Calculated properties

LaAlTa2O8 (Cm, No. 8), neutral point defect v(Ta) (site 1 of 2), 24-atom supercell, referenced to the pure elements by HSE06 hybrid DFT (remark: doubtful: it includes the strain energy of another functional's geometry) => formation energy 15.60 eV
Mn2FePd3Ni6 (Amm2, No. 38), neutral point defect v(Ni) (next to 2 Fe, 2 Mn, 4 Ni and 4 Pd), 24-atom supercell, referenced to the pure elements by MACE-MPA-0 (machine-learned potential) => formation energy 1.45 eV
Mg2Hf2Pt3 (R3m), neutral Pt vacancy (site 1 of 3), 28-atom cell, from the pure elements by HSE06 hybrid DFT (remark: doubtful: it includes the strain energy of another functional's geometry) => formation energy 4.19 eV
beta-InSe (P63/mmc), neutral Se vacancy, Se-rich by r2SCAN+rVV10 => formation energy 2.64 eV
Mg3ZnO4 (Cm), neutral O vacancy, site 2a at 0.3 0 0.3, O-rich by r2SCAN meta-GGA => formation energy 5.21 eV
W3RhB3 (Cmcm, No. 63), neutral point defect v(B) (next to 1 B), 42-atom supercell, referenced to the pure elements by HSE06 hybrid DFT (remark: doubtful: it includes the strain energy of another functional's geometry) => formation energy 1.46 eV
Sn2GeSi2 (P1), neutral Ge vacancy (next to 1 Si and 3 Sn), 30-atom cell, from the pure elements by optB86b-vdW (remark: doubtful: it includes the strain energy of another functional's geometry) => formation energy 1.56 eV
Heusler Co2HfSn, neutral point defect v(Hf), in the hafnium-rich limit by r2SCAN meta-GGA (remark: ends as Co on Hf's site beside a vacancy of Co) => formation energy 3.38 eV
HfCoNiSi3 (R3m, No. 160), neutral point defect v(Si) (next to 3 Co and 1 Ni), 24-atom supercell, referenced to the pure elements by HSE06 hybrid DFT (remark: doubtful: it includes the strain energy of another functional's geometry) => formation energy 1.94 eV
Pt2CuAl (P4/mmm, No. 123), neutral point defect v(Cu), in the copper-rich limit by r2SCAN meta-GGA => formation energy 1.19 eV
Ru2FeSi (Fm-3m, No. 225), neutral point defect v(Fe), in the iron-rich limit by r2SCAN+rVV10 => formation energy 1.94 eV
Zn2VO4 (P4_122, No. 91), neutral point defect Va(O), in the oxygen-rich limit by r2SCAN meta-GGA => formation energy 4.05 eV